Within r2SCAN, YAlTiO₅ in Pbam (300 K) is found to have a lattice thermal conductivity along the a axis within a single 100 nm grain of 3.9 W/m·K, a b-axis κph within one 100 nm crystallite of 5.7 W/m·K and an intragrain lattice thermal conductivity along c for a grain size of 100 nm of 5.5 W/m·K.